DFT results

compound; symmetry; functional; remark; average band velocity magnitude at E_F [10⁵ m/s]
Au3 Ge1; Pm-3m, No. 221; DFT-LDA; doubtful; 9.581
Si3Sn; Pm-3m; TPSS; -; 10.81
Cu2SbTe; P-6m2; mBEEF; doubtful; 8.554